Simulation summary

Q: What does DFT (r2SCAN) give for Ag6F12Sn [R-3]?
A: The elastic tensor component C15 is -1.2 GPa.

Task: estimate the DFT (r2SCAN) result for CO3Ti3 [P21/m].
Answer: elastic tensor component C44 114 GPa, elastic tensor component C55 83.7 GPa, elastic tensor component C66 104 GPa, elastic tensor component C15 -34.2 GPa, elastic tensor component C25 -16.3 GPa and elastic tensor component C35 -55.6 GPa